Calculated properties

At the DFT-HSE06 level, the O 1s core level of α-AgGaO₂ (space group R-3m) shows a binding energy from the valence band top of 527.87 eV.
According to DFT-r2SCAN, the O 1s core level of Ag₂GaAlO₄ (space group P-3m1) (reference: IrO2, in space group 136) has a binding energy from the valence band top of 529.23 eV, a binding energy shift of -0.77 eV, an initial state part of the shift of -2.26 eV and a screening part of the shift of 1.49 eV.
According to DFT-HSE06, the Al 2p3/2 core level of InAlN₂ (space group Pmc2₁) has a binding energy from the valence band top of 71.10 eV.
According to DFT-r2SCAN, the Ca 2p core level of Ca₄AsNTe (space group Cmcm) (reference: calcium, in space group 225) has a binding energy from the valence band top of 345.48 eV, a binding energy shift of -0.72 eV, an initial state part of the shift of -1.96 eV and a screening part of the shift of 1.23 eV.
At the DFT-HSE06 level, the O 1s core level of perovskite GdVO₃ shows a binding energy from the valence band top of 528.28 eV.
According to DFT-r2SCAN, the Cd 3d core level of wurtzite-stannite Cu₂CdGeS₄ (space group Pmn2₁) (reference: cadmium, in space group 194) has a binding energy from the valence band top of 405.26 eV, a binding energy shift of 0.06 eV, an initial state part of the shift of -0.88 eV and a screening part of the shift of 0.94 eV.
At the DFT-r2SCAN level, the Zr 3d core level of Zr3N4 (space group Pnma) (reference: zirconium, in space group 194) shows a binding energy from the valence band top of 179.63 eV, a binding energy shift of 0.83 eV, an initial state part of the shift of -0.49 eV and a screening part of the shift of 1.32 eV.
At the DFT-r2SCAN level, the Si 2p core level of SiSe₂ (space group P2₁/c) (reference: silicon, in space group 227) shows a binding energy from the valence band top of 100.17 eV, a binding energy shift of 1.38 eV, an initial state part of the shift of 0.90 eV and a screening part of the shift of 0.48 eV.
According to DFT-HSE06, the O 1s core level of orthorhombic CaZrO₃ has a binding energy from the valence band top of 525.95 eV.
According to DFT-HSE06, the S 2p3/2 core level of Sr6Se5S (space group C2/m) has a binding energy from the valence band top of 159.50 eV.
According to DFT-HSE06, the Ni 2p3/2 core level of La₂NiO₄ (space group I4/mmm) has a binding energy from the valence band top of 851.19 eV.